When Cs3TlMn2Br9 (cesium thallium manganese bromide) (P-3m1) is calculated with r2SCAN+U+rVV10, the mean atoms-in-molecules (AIM) charge on Cs is 0.87 e, the mean atoms-in-molecules (AIM) charge on Tl is 0.86 e, the mean atoms-in-molecules (AIM) charge on Mn is 1.36 e and the mean atoms-in-molecules (AIM) charge on Br is -0.69 e. We ran r2SCAN+rVV10 on the 119Sn nuclear gamma resonance (NGR) spectrum of Tl4SnTe3 (thallium tin telluride) (I4/mcm) and found that its isomer shift (IS) at the Sn site relative to CaSnO3 or SnO2 is 3.59 mm/s, its quadrupolar splitting for Sn is 0.21 mm/s, its zz component of the Sn electric-field-gradient tensor in its principal axis system is -2.50 ×10²¹ V/m² and its quadrupole asymmetry parameter for tin is 0.00.